Formula; Space group; Theory; Remark; Result
Mn₄AuGeN₂; P6̄m2, hexagonal; r2SCAN; -; magnetic moment per formula unit 0.00 μB
HgThTe₄; P4/nbm, tetragonal; r²SCAN+rVV10; -; magnetic moment 0.00 μB/formula unit
MoCu3; Pm-3m; r2SCAN; not the ground state; total spin moment per formula unit 2.17 μB
Cs₂₄Pr₇CrO₂₄; Cm, monoclinic; PBEsol; 4f moments left out; magnetic moment 0.00 μB/formula unit
Rb₂MnInI₆; P1̄, triclinic; r²SCAN+U+rVV10; -; M_tot 0.00 μB per formula unit
MgPdAl; Amm2, orthorhombic; r2SCAN; -; net magnetic moment 0.00 μB/formula unit
Rb₂USnSe₄; P2/m, monoclinic; r²SCAN+rVV10; -; total magnetic moment 0.00 μB/formula unit
CoBi₂O₆; P3̄1m, trigonal; HSE06; other calculations of this phase find no net moment; net moment per formula unit 3.00 μB
Ti₂Au₃; I4/mmm, tetragonal; r²SCAN-L; another spin order may be lower; magnetic moment 1.68 μB/formula unit
Na₂CuP; Cmcm, orthorhombic; optB86b-vdW; -; M_tot 0.00 μB per formula unit
RhPd8Au2; C2/m; r2SCAN; -; total spin moment per formula unit 4.17 μB
gamma′-Ni₃Al; -; BEEF-vdW; -; total magnetic moment 0.8 μB/formula unit
LiNb₇O₁₂; P2₁/c, monoclinic; r²SCANh; -; total magnetic moment 0.00 μB per formula unit
W₂Si₃O₁₂; R3̄c, rhombohedral; r²SCAN0; -; net magnetic moment 0.00 μB per formula unit
WTiV₂O₈; P2/m, monoclinic; PBE; another spin order may be lower; total spin moment 3.38 μB per formula unit
Hf₂WTiO₈; Pm, monoclinic; revPBE; another spin order may be lower; net moment per formula unit 0.96 μB
Li₂MnF₄; P4₃22, tetragonal; r²SCAN+U; -; net magnetic moment 5.00 μB/formula unit
Hf₃SnO₈; P1, triclinic; r2SCAN; -; M_tot 0.00 μB per formula unit
Co₃Ir₅; C2/c, monoclinic; r2SCAN; -; net moment 7.53 μB/formula unit
LaCeCu2Sn2; P-6m2; PBEsol; another spin order may be lower; net moment 0.74 μB/formula unit
UCu2P2; P-3m1; PBEsol+SOC; doubtful: the run may have ended in a false, metastable or unconverged electronic or spin state; total spin moment per formula unit 0.00 μB
MgPtGe; Pnma, orthorhombic; r2SCAN; -; magnetic moment 0.00 μB/formula unit
Mn₃TiNb₂P₆; P3̄1m, trigonal; PBE; another spin order may be lower; net moment 6.42 μB/formula unit
Rb₄OBr₂; I4/mmm, tetragonal; r2SCAN; -; magnetic moment 0.00 μB/formula unit